Calculated properties

Ba$_{2}$CoRhGa$_{6}$ (space group R$\bar{3}$m), (01$\bar{1}$2) facet, outermost layer Ba, subsurface 2 Ga and, on the other side, outermost layer 2 Ga, subsurface CoRh / r²SCAN / mean surface energy 0.84 J/m² / mean tensile surface stress averaged over directions 1.6 N/m
Y$_{6}$As$_{2}$P$_{3}$Te (space group C2/m) / r²SCAN / elastic constant (C11) 188 GPa / elastic constant (C12) 29.5 GPa / elastic constant (C13) 33.3 GPa / elastic constant (C22) 158 GPa / elastic constant (C23) 64.2 GPa / elastic constant (C33) 153 GPa
ytterbium oxybromide (space group P4/nmm) / PBEsol+U / static dielectric constant 15.4
MgZrRuPt (space group F$\bar{4}$3m) / r²SCAN / wavelength (dip in reflectance) 490 nm / reflectance (dip in reflectance) 44 %